NiAu$_{2}$AgIn (space group P3m1, No. 156)
functional: PBEsol+DMFT
γ: 7.595 mJ/(mol K²)

Y2Ir7B3 (space group P6/mmm)
functional: r2SCAN meta-GGA
energy above the convex hull: 34 meV per atom
cohesive energy (E$_{coh}$): 7.05 eV per atom
DOS(E$_{F}$): 0.47 per eV per atom
bare Sommerfeld coefficient: 13.2 mJ/(mol K²)
calculated density: 14.96 g/cc
SOC-corrected formation energy: -0.647 eV per atom

NiSn$_{4}$Sb$_{5}$ (space group Fmmm, No. 69)
functional: PBEsol+DMFT
γ: 15.62 mJ/(mol K²)

RuRh$_{3}$ (space group Pm$\bar{3}$m, No. 221)
functional: r2SCAN meta-GGA
isotropically averaged linear thermal expansion coefficient (TEC) at 300 K: 8.128 ppm/K
mean Gruneisen parameter ⟨γ⟩ (300 K): 2.457
heat capacity at constant pressure (300 K): 99.20 J/(mol K)
absolute entropy at 298.15 K: 126.20 J/(mol K)

PtSi (space group P4/nmm)
functional: GGA-PBEsol
absolute entropy at 298.15 K: 61.04 J/(mol K)

HfPdAl$_{2}$ (space group Cmcm, No. 63)
functional: r2SCAN meta-GGA
energy above the convex hull: 47 meV per atom
cohesive energy (E$_{coh}$): 5.11 eV per atom
DOS(E$_{F}$): 0.32 per eV per atom
bare Sommerfeld coefficient: 3.04 mJ/(mol K²)
calculated density: 8.40 g/cc
SOC-corrected formation energy: -0.696 eV per atom

La$_{2}$RhTe (space group P2$_{1}$/m, No. 11)
functional: r²SCAN+rVV10
energy above the convex hull: 61 meV per atom
cohesive energy (E$_{coh}$): 5.44 eV per atom
DOS(E$_{F}$): 0.47 per eV per atom
bare Sommerfeld coefficient: 4.40 mJ/(mol K²)
calculated density: 7.21 g/cc
SOC-corrected formation energy: -1.245 eV per atom

La$_{6}$Mg$_{2}$CO (space group Fm$\bar{3}$m, No. 225)
functional: r2SCAN meta-GGA
energy above the convex hull: 0.0 meV per atom
cohesive energy (E$_{coh}$): 4.50 eV per atom
DOS(E$_{F}$): 0.88 per eV per atom
bare Sommerfeld coefficient: 20.8 mJ/(mol K²)
calculated density: 5.32 g/cc

HfNb$_{2}$Ge (space group Cmcm, No. 63)
functional: r2SCAN meta-GGA
energy above the convex hull: 32 meV per atom
cohesive energy (E$_{coh}$): 6.27 eV per atom
DOS(E$_{F}$): 0.54 per eV per atom
bare Sommerfeld coefficient: 5.12 mJ/(mol K²)
calculated density: 9.95 g/cc
SOC-corrected formation energy: -0.490 eV per atom

Ag$_{5}$MgSbO$_{6}$ (space group P$\bar{3}$1c, No. 163)
functional: r2SCAN meta-GGA
S$_{vib}$(50 K): 47 J/(mol K)
S$_{vib}$(100 K): 121 J/(mol K)
S$_{vib}$(200 K): 248 J/(mol K)
S$_{vib}$(298 K): 348 J/(mol K)
S$_{vib}$(600 K): 552 J/(mol K)
S$_{vib}$(1000 K): 712 J/(mol K)

TaNbSi (space group Fmmm, No. 69)
functional: PBEsol+DMFT
γ: 3.876 mJ/(mol K²)

La$_{2}$Si$_{2}$O$_{7}$ (space group P1, No. 1)
functional: r2SCAN meta-GGA
S$_{vib}$(50 K): 14 J/(mol K)
S$_{vib}$(100 K): 53 J/(mol K)
S$_{vib}$(200 K): 134 J/(mol K)
S$_{vib}$(298 K): 202 J/(mol K)
S$_{vib}$(600 K): 358 J/(mol K)
S$_{vib}$(1000 K): 487 J/(mol K)

TaCoIr$_{2}$ (space group I$\bar{4}$m2, No. 119)
functional: PBEsol+DMFT
γ: 9.852 mJ/(mol K²)

TiPtAl (space group P6$_{3}$/mmc, No. 194), -1.2% uniaxial strain along [11-20]
functional: PBEsol+DMFT
γ: 5.727 mJ/(mol K²)

ordered CdSe$_{0.2}$S$_{0.8}$ (space group R3m, No. 160)
functional: r²SCAN+rVV10
constant-volume heat capacity at 50 K: 18.4 J/(mol K)
constant-volume heat capacity at 100 K: 31.6 J/(mol K)
constant-volume heat capacity at 200 K: 43.2 J/(mol K)
constant-volume heat capacity at 298 K: 46.6 J/(mol K)
constant-volume heat capacity at 600 K: 49.0 J/(mol K)
constant-volume heat capacity at 1000 K: 49.6 J/(mol K)

Rb$_{2}$PaIr$_{3}$O$_{12}$ (space group R$\bar{3}$m, No. 166)
functional: r2SCAN meta-GGA
energy above the convex hull: 37 meV per atom
cohesive energy (E$_{coh}$): 5.08 eV per atom
DOS(E$_{F}$): 0.21 per eV per atom
bare Sommerfeld coefficient: 8.8 mJ/(mol K²)
calculated density: 6.93 g/cc
SOC-corrected formation energy: -1.594 eV per atom

Ni$_{3}$Sn-based alloy with site fractions of 9/18 Ag on the Ni sublattice and 2/6 Al on the Sn sublattice
functional: r2SCAN meta-GGA
remark: it fails the test of stability
volume change relative to the constituent elements: -7.37 %
heat of formation: -0.0339 eV/atom
ΔE vs. competing phases: 0.20 eV/atom

Tl$_{2}$FeRhO$_{6}$ (space group R3, No. 146)
functional: r²SCAN+U
energy above the convex hull: 62 meV per atom
DOS(E$_{F}$): 0.03 per eV per atom
bare Sommerfeld coefficient: 0.6 mJ/(mol K²)
calculated density: 9.39 g/cc
SOC-corrected formation energy: -1.067 eV per atom

TiNb$_{2}$B$_{6}$ (space group P6/mmm, No. 191)
functional: r2SCAN meta-GGA
energy above the convex hull: 0.0 meV per atom
cohesive energy (E$_{coh}$): 6.96 eV per atom
DOS(E$_{F}$): 0.24 per eV per atom
bare Sommerfeld coefficient: 5.04 mJ/(mol K²)
calculated density: 6.12 g/cc

W$_{6}$PCl$_{17}$ (space group C2, No. 5)
functional: r²SCAN+U+rVV10
constant-volume heat capacity at 50 K: 166 J/(mol K)
constant-volume heat capacity at 100 K: 334 J/(mol K)
constant-volume heat capacity at 200 K: 494 J/(mol K)
constant-volume heat capacity at 298 K: 547 J/(mol K)
constant-volume heat capacity at 600 K: 586 J/(mol K)
constant-volume heat capacity at 1000 K: 593 J/(mol K)

TmZn$_{2}$ (space group Imma, No. 74)
functional: r2SCAN meta-GGA
S$_{vib}$(50 K): 15.9 J/(mol K)
S$_{vib}$(100 K): 47.1 J/(mol K)
S$_{vib}$(200 K): 91.5 J/(mol K)
S$_{vib}$(298 K): 120.0 J/(mol K)
S$_{vib}$(600 K): 171.3 J/(mol K)
S$_{vib}$(1000 K): 209.4 J/(mol K)

CeCr(BO$_{3}$)$_{2}$ (space group R$\bar{3}$, No. 148)
functional: r²SCAN+U
S$_{vib}$(50 K): 11 J/(mol K)
S$_{vib}$(100 K): 39 J/(mol K)
S$_{vib}$(200 K): 102 J/(mol K)
S$_{vib}$(298 K): 157 J/(mol K)
S$_{vib}$(600 K): 288 J/(mol K)
S$_{vib}$(1000 K): 402 J/(mol K)

NbNi (space group P2$_{1}$/m, No. 11)
functional: PBEsol+DMFT
γ: 6.370 mJ/(mol K²)

U2RuPt3Si4 (space group P-4m2)
functional: r2SCAN meta-GGA
energy above the convex hull: 0.0 meV per atom
cohesive energy (E$_{coh}$): 6.25 eV per atom
DOS(E$_{F}$): 0.32 per eV per atom
bare Sommerfeld coefficient: 7.4 mJ/(mol K²)
calculated density: 12.34 g/cc
SOC-corrected formation energy: -0.952 eV per atom